yttrium bismuth scandium oxide (YBi16Sc15O48) (R3); r²SCANh; theoretical Eg^SOC: 3.89 eV; density: 7.26 g/cm^3; energy above the lowest-energy combination of other phases: 38 meV/atom
V7(PO4)6 (P-1); r²SCAN+U; elastic stiffness C11: 330 GPa; elastic stiffness C12: 71.7 GPa; elastic stiffness C13: 75.1 GPa; elastic stiffness C22: 225 GPa; elastic stiffness C23: 95.8 GPa; elastic stiffness C33: 155 GPa
chromium cobalt palladium nitride (CrCo2PdN) (P4/mmm), uniaxial strain ∥ [001]: +2.4%; PBEsol+SOC; D(E) averaged from about 0.2 eV below to about 0.2 eV above EF: 1.242 states/eV per atom; maximum atom-resolved spin moment: 2.226 μB; magnitude of the largest atomic orbital magnetic moment: 0.019 μB
Ba4Pt2ZnCuSb4 (Imm2), uniaxial strain ∥ [001]: -3%, transverse dimensions constant; DFT-PBEsol (remark: without LO-TO splitting); highest optical phonon frequency at Γ: 205 1/cm
Ru6GaAl5 intermetallic (Immm); DFT-r2SCAN; λ_dip (reflectance): 540 nm; reflectance at the dip: 22 %
HoPS (Pnma); DFT-r2SCAN; rms atomic displacement of holmium per Cartesian direction at 0 K: 0.032 Å; rms atomic displacement of phosphorus per Cartesian direction at 0 K: 0.049 Å; rms atomic displacement of sulfur per Cartesian direction at 0 K: 0.047 Å
copper zinc manganese telluride (Cu2ZnMnTe4) (I-42m), (102) surface; DFT-r2SCAN; surface energy: 0.33 J m⁻²
Ba3PdSn3 intermetallic (P-1), neutral interstitial H, supercell size: 28 atoms; DFT-r2SCAN (remark: doubtful: this method may have relaxed the cell to another structure than the given one); D(E) averaged from about 0.4 eV below to about 0.4 eV above EF: 0.393 states/eV per atom
Ca2B6O11 (P21/c), F on O's site, site 4e at 0.07 0.2 0.15; DFT-HSE06; (+/-) defect level above the top of the valence band: 5.35 eV; (+/-) defect level below the bottom of the conduction band: 2.17 eV
lanthanum bismuth tin oxide (LaBiSnO6) (P-31c); DFT-r2SCAN; optical dielectric constant: 4.13; ionic contribution to the dielectric constant: 10.9; refr. index: 2.03; linear birefringence: 0.133; normal-incidence reflectivity from ε∞: 0.116; electronic polarizability volume: 16.5 Å³ per formula unit
Ca3Cu2In4 intermetallic (C2/m); DFT-r2SCAN; number of 3d electrons per copper atom in filled states: 9.8; occupied Cu 3d band center relative to the Fermi level: -2.67 eV; number of 5s electrons per indium atom in filled states: 1.3; occupied In 5s band center relative to the Fermi level: -5.51 eV; number of 5p electrons per indium atom in filled states: 2.8; occupied In 5p band center relative to the Fermi level: -1.98 eV
magnesium thorium nitride (Mg4ThN4) (I4/m); DFT-r2SCAN; density: 5.49 g/cm^3; energy above the lowest-energy combination of other phases: 72 meV/atom; crystal binding energy relative to isolated atoms: 4.64 eV/atom
K2CdUS4 (P2/m); r²SCAN+rVV10; electron m* (∥ b): 3.1 mₑ; conduction-band effective mass at 2° from [10−1]: 4.4 mₑ; conduction-band effective mass at 9° from [101]: 12 mₑ
LaYCu2O2S2 (P4mm); DFT-r2SCAN; ⟨ħω_LO⟩: 40 meV
BaNb2O3(AsO4)2 (R-3m), n-type carriers; r²SCAN with spin–orbit coupling; S at carrier concentration 1e+18 cm⁻³ and T = 600 K: -618 μV K⁻¹; S at carrier concentration 1e+19 cm⁻³ and T = 600 K: -420 μV K⁻¹; S at carrier concentration 1e+20 cm⁻³ and T = 600 K: -234 μV K⁻¹; S at carrier concentration 1e+21 cm⁻³ and T = 600 K: -150 μV K⁻¹
Ni3GeSe2S2 (C2); DFT-r2SCAN; largest magnetic moment from the spin density integrated over an atomic sphere: 0.98 μB
rubidium neodymium yttrium selenide (Rb2NdYSe4) (P2/m); r²SCAN+rVV10 shifted to the HSE06 gap; n∞: 2.27; optical dielectric constant: 5.14; refractive index n (λ = 589 nm): 2.42; birefringence in the long-wavelength limit: 0.113; birefringence value (Δn) at λ = 589 nm: 0.159; absorption threshold for vertical transitions at α = 1 μm⁻¹: 3.25 eV
La3CuSnSe7 (P63), Al on Sn's site, in the growth that favours it most; r²SCAN+rVV10 with HSE06 band edges (remark: further charges may be stable); defect formation energy at the valence band maximum (q = 0): 0.36 eV; defect formation energy at the valence band maximum (q = -1): 0.59 eV
Ta2VRu intermetallic (P4/mmm); DFT-r2SCAN; incompressibility: 241 GPa
CdGaPS (R3m); DFT-r2SCAN (remark: signs depend on the cell's orientation); SHG coefficient d33: 41.8 pm/V; SHG coefficient d22: -26.3 pm/V; SHG coefficient d31: -16.1 pm/V
gadolinium cobalt lead silicide (GdCoPbSi2) (Aem2), under 10 GPa pressure; PBEsol+U; theoretical Eg: 0.00 eV
yttrium zirconate (P21); DFT-r2SCAN; energy separation between the two highest valence bands: 0.00 eV
CsKTe (P42/mmc); MACE-MPA-0 (machine-learned potential); lowest zone-center optical phonon frequency (negative if imaginary): 22.79 1/cm
Li4FeSbTe2O12 (P1); r²SCAN+U; magnetic moment: 0.00 μB per atom
Sc4O (Cmce), Sc 2p core level, reference: scandium, in space group 194; DFT-r2SCAN; binding energy relative to the Fermi level: 398.27 eV; core-level binding energy shift: -0.03 eV; initial-state CLS: 0.13 eV; core-hole screening contribution to the binding energy shift: -0.16 eV
Pr2Ni2Sn intermetallic (Immm), (011) surface, outermost layer half a plane of Sn, subsurface PrNi; DFT-r2SCAN; perpendicular relaxation of the outermost tin atoms away from the slab's central plane: -0.17 Å
TaW4Co4 intermetallic (I4/mmm), in the TaW4Mo4 lattice; DFT-PBEsol; polycrystalline shear wave velocity: 1.909 km s⁻¹; ΘD (elastic): 254.2 K
silver pyrovanadate (Pbca); DFT-PBE (remark: it relaxed far from the starting structure); unit-cell edge length a: 11.523 Å; unit cell dimension b: 15.100 Å; c-axis length: 18.939 Å
magnesium manganese chromium oxide (Mg14MnCrO16) (Pmmm); DFT-HSE06; theoretical Eg: 2.34 eV
LaRhIrGa2 (P4/nmm); DFT-r2SCAN; mean interband ε″ (800–2500 nm): 36
manganese aluminum silicide (Mn4Al3Si4) (I4/mmm); DFT-r2SCAN; volume per atom: 11.8 Å³/atom
FeAsTe (P21/c); DFT-r2SCAN; me* (5° from [001]): 1.2 mₑ; electron m* (∥ b): 2.3 mₑ; electron effective mass at 5° from the normal to the bc plane: 2.6 mₑ